Calculated properties

Compound	Space group	Theory	Magnetic moment [μB per formula unit]
FePd6Zn5	C2/m	DFT-r2SCAN	0.00